Simulation summary

GGA-PBEsol predicts that MgCu2Se2 [P-3m1] has a bulk modulus of 78 GPa.